First-principles data

Formula; Space group; Case; Functional; Remark; Surface formation energy [J/m²]
2H-NiBaO3(11-20) surface; #194; 11.2 Å slab; MACE-MPA-0+D3(BJ) (machine-learned potential); -; 1.23
Ga2SrS4(112) surface; #70; -; r²SCAN; -; 0.49
TiPbBa2O6(210) surface; #225; -; r²SCAN; -; 0.98
Pt4Co3Fe2(001) surface; #12; 22.5 Å slab; LDA; doubtful: it includes the strain energy of another functional's geometry; 3.20
Ga2Li2GeS6(110) surface; #43; -; r²SCAN; -; 0.64
NiNb2(321) surface; #140; non-spin-polarized; r²SCAN; -; 2.53
Mo2VNbB4(010) surface; #38; 6.3 Å slab; r²SCAN; -; 4.01
MgCu2GeTe4(112) surface; #121; -; r²SCAN; may be polar; 0.40
Ir2Ge3(10-14) surface; #167; -; r²SCAN; -; 1.14
CoRhHfSc(110) surface; #216; 11.2 Å slab; MACE-MPA-0 (machine-learned potential); -; 1.55
ZrPbO4(100) surface; #13; -; r²SCAN+rVV10; -; 1.62
Mg2SeS; I-42d; (112) surface; r²SCAN; -; 0.71
Co2Fe13(310) surface; #12; -; r²SCAN; -; 2.63
Ag7Cu2; C2/m; (100) surface, 17.3 Å film; GGA-PBEsol; -; 1.38
SnPtNd(10-10) surface; #189; Nd-terminated, with Pt beneath; r²SCAN; -; 1.22
PdRh2La2(100) surface; #127; 11.0 Å slab; HISS; doubtful: it includes the strain energy of another functional's geometry; 1.01
BaAg4As2; P42/mnm; (001) surface, 8.6 Å film; HSE06; doubtful: it includes the strain energy of another functional's geometry; 0.61
Rb2SiF6; Fm-3m; (111) surface, ending in Rb over 3 F; r²SCAN; -; 0.14
MnBa3Sb2O9(001) surface; #15; terminated by a half layer of Mn, with O beneath; r²SCAN+U; -; 1.01
CdTa2C(0001) surface; #164; -; GGA-PBEsol; -; 0.79
Mg2PdIn; F-43m; (100) surface; r²SCAN; -; 0.77
ScBiTeO6(0001) surface; #163; -; r²SCAN; may be polar; 1.90
Be2GeSiN4(110) surface; #82; -; r²SCAN+rVV10; -; 2.76
Cd2Ge2AsP3(100) surface; #5; -; r²SCAN; -; 0.76